Calculated properties

Within DFT-r2SCAN, tetragonal CaVMnP2 [I-4m2] is found to have an energy above the convex hull of 82 meV/atom, a cohesive energy per atom of 4.30 eV atom⁻¹, a DOS at E_F of 0.39 per eV per atom, a Sommerfeld constant without mass enhancement of 4.60 mJ/(mol K²) and a density of 3.91 g/cc. hexagonal La4MnOS6 [P63mc] was studied in DFT-r2SCAN, where its vibrational contribution to the entropy at 50 K equals 53 J/(mol K), its vibrational contribution to the entropy at 100 K equals 143 J/(mol K), its vibrational contribution to the entropy at 200 K equals 295 J/(mol K), its vibrational contribution to the entropy at 298 K equals 402 J/(mol K), its vibrational contribution to the entropy at 600 K equals 602 J/(mol K) and its vibrational contribution to the entropy at 1000 K equals 754 J/(mol K). Within DFT-r2SCAN, Zr2As3Se [P4mm] is found to have an energy above the convex hull of 37 meV/atom, a cohesive energy per atom of 4.83 eV atom⁻¹, a DOS at E_F of 0.20 per eV per atom, a Sommerfeld constant without mass enhancement of 2.88 mJ/(mol K²) and a density of 6.90 g/cc. cubic ZnO [F-43m] was studied in PET-OMAD-S (machine-learned potential), where its isotropically averaged linear thermal expansion coefficient (TEC) at 300 K equals 3.554 ppm/°C, its Gruneisen gamma at 300 K equals 0.537, its C_p(300 K) equals 40.44 J/(mol K) and its absolute entropy at 298.15 K equals 45.60 J/(mol K). Experiment gives ZnO (P63mc) a linear thermal expansion coefficient of 3 10⁻⁶/K (ceramic, 298 K, 0.5% porosity), a Grüneisen parameter of 0.64 (298 K) and a standard entropy of 10.4 cal/(mol K) (298 K, heat capacity integration). Experiment gives ZnO (wurtzite, P63mc) a heat capacity of 40.2 J/(mol K) (298 K). Within r2SCAN+rVV10, Rb6NbP4 [P63mc] is found to have an energy above the convex hull of 34 meV/atom, a cohesive energy per atom of 2.90 eV atom⁻¹, a DOS at E_F of 1.00 per eV per atom, a Sommerfeld constant without mass enhancement of 25.9 mJ/(mol K²) and a density of 3.08 g/cc. Within PBEsol+DMFT, tetragonal TiCoNi2 [P4/mmm] is found to have a coefficient of the T-linear term in the electronic heat capacity of 20.884 mJ/(mol K²). Within DFT-r2SCAN, rhombohedral YFe2O4 [R-3m] is found to have an energy above the convex hull of 65 meV/atom, a cohesive energy per atom of 5.91 eV atom⁻¹, a DOS at E_F of 0.16 per eV per atom, a Sommerfeld constant without mass enhancement of 2.59 mJ/(mol K²) and a density of 5.08 g/cc. Sc4InN3 [P63/mmc] was studied in DFT-r2SCAN, where its energy above the convex hull equals 0.0 meV/atom, its cohesive energy per atom equals 5.89 eV atom⁻¹, its DOS at E_F equals 0.24 per eV per atom, its Sommerfeld constant without mass enhancement equals 4.48 mJ/(mol K²) and its density equals 4.93 g/cc. Within PBEsol+DMFT, tetragonal CaNbIr2Al [I-4m2] is found to have a coefficient of the T-linear term in the electronic heat capacity of 9.770 mJ/(mol K²). trigonal Mn3BrCl7 [P3m1] was studied in r2SCAN+U+rVV10, where its energy above the convex hull equals 80 meV/atom, its DOS at E_F equals 0.66 per eV per atom, its Sommerfeld constant without mass enhancement equals 17.2 mJ/(mol K²) and its density equals 3.07 g/cc. Within DFT-r2SCAN, hexagonal ScZr5Al3 [P63/mcm] is found to have an energy above the convex hull of 18 meV/atom, a cohesive energy per atom of 5.19 eV atom⁻¹, a DOS at E_F of 0.72 per eV per atom, a Sommerfeld constant without mass enhancement of 15.30 mJ/(mol K²) and a density of 5.20 g/cc. trigonal MnCo2CuInSi [P3m1] was studied in PET-OMat, harmonic, at constant volume, on a structure that the potential relaxed and DFT didn't, where its harmonic heat capacity at 298 K by a learned potential equals 137.4 J/(mol K).